First-principles data

CsVTe₃ (C222₁, No. 20) by LDA => volume of the conventional unit cell 606.3 Å³, number of atoms in the cell 20
HfTa3Ga2 (Fmm2) by r2SCAN => unit-cell volume (24 atoms) 415.2 Å³
Ba3Au3Zn (Cmcm) by r2SCAN+rVV10 => unit cell volume 834.7 Å³, number of formula units Z 4, volume per atom 29.81 Å³
hexagonal-diamond Ge (P6₃/mmc, No. 194) by PBEsol => unit cell volume (4 atoms) 91.80 Å³
chalcopyrite CuAlS₂ (I4̄2d, No. 122) by MS2 => unit cell volume 293.1 Å³, number of formula units Z 4, volume per atom 18.32 Å³
A15 Nb₃Sn by PET-OMAD-S (machine-learned potential) => unit-cell volume 145.4 Å³, number of atoms in the cell 8, volume per atom 18.18 Å³
Rh2CoSe6 (C2/m) by MACE-MPA-0 (machine-learned potential) => volume of the unit cell 342.7 Å³, number of formula units Z 2
Ta₃Te₂ (P4̄m2, No. 115) by r2SCAN+D4 => unit cell volume 121.6 Å³, number of atoms in the cell 5
Ga₅AlN₆ (Pm, No. 6) by LDA => volume of the conventional unit cell (Z = 1) 132.5 Å³, volume per atom 11.05 Å³
ordered PbZn₀.₅Hg₀.₅Te₂ (Cmmm, No. 65) by PET-MAD-S 1.6 (machine-learned potential) => unit cell volume (16 atoms) 514.2 Å³
Sr4Li4CuAg3O8 (Pm) by PBEsol => unit cell volume (Z = 1) 292.4 Å³
RbLiHfF6 (P312) by SCAN+rVV10 => conventional cell volume 147.0 Å³, number of atoms in the cell 9, volume per atom 16.34 Å³
Y2SnGeO7 (Cm) by PBEsol => unit-cell volume (Z = 2) 325.6 Å³
Cs₃Er₂PuS₆ (C2/m, No. 12) by r2SCAN+rVV10 => cell volume V (24 atoms) 688.3 Å³, volume per atom 28.68 Å³
NaThS2 (R-3m) by r2SCAN => unit-cell volume (hexagonal axes) 286.4 Å³, number of atoms in the cell 12
Ru₄Co₅Ni (P6̄m2, No. 187) by PBEsol => unit cell volume 117.5 Å³, number of formula units Z 1